When orthorhombic Ga3Zn3Zr2 [Pmmm] is calculated with r²SCAN, the convex hull distance ΔE_hull is 0.0 meV atom⁻¹, the crystal binding energy relative to isolated atoms is 3.55 eV/atom, the density of states at the Fermi level is 0.23 per eV per atom, the γ_bare is 4.40 mJ/(mol K²) and the density is 7.43 g/cm³.
When hexagonal Ga4Ni6Y [P-6m2] is calculated with r²SCAN, the convex hull distance ΔE_hull is 42 meV atom⁻¹, the crystal binding energy relative to isolated atoms is 4.38 eV/atom, the density of states at the Fermi level is 0.62 per eV per atom, the γ_bare is 16.1 mJ/(mol K²) and the density is 8.04 g/cm³.